Simulation summary

Calculations on NpMnKTe3 (P21/m) with r2SCAN+rVV10 yield an electron effective mass m_e* along the b direction of 1.6 mₑ and an electron effective mass at 2° from the c axis of 3.3 mₑ.

Calculations on MoYSr2O6 (C2/m) with r2SCAN+U yield an avg. Bader charge (Sr) of 1.62 e, an avg. Bader charge (Y) of 2.19 e, an avg. Bader charge (Mo) of 2.67 e and an avg. Bader charge (O) of -1.35 e.

Calculations on the C_O defect in Li2O (Pnma) with r2SCAN with HSE06 band edges (remark: further charges may be stable) yield a ZPL of the conduction-band-to-defect transition (initial charge state 0) of 3.76 eV, a d_FC (electron capture, initial charge state 0) of 1.16 eV, a ⟨ħω⟩ (e⁻ capture, initial q = 0) of 75 meV, a lower bound on the HR factor for electron capture at charge 0 of 15.5 and an emission peak energy for radiative electron capture in charge state 0 of 2.60 eV.

Calculations on Tl4As2O7 (P-3m1) with r²SCAN yield a m_e* (∥ ab) of 0.44 mₑ and a c-axis electron effective mass of 0.53 mₑ.